Calculated properties

| compound | system | theory | segregation energy (from the interior of GaN) [eV] | segregation energy (from the interior of Al0.25Ga0.75N) [eV] |
|---|---|---|---|---|
| O in place of N at the interface of Al0.25Ga0.75N on GaN(0001) | 0.95×10¹⁴ per cm² | r2SCAN meta-GGA | 0.05 | 0.02 |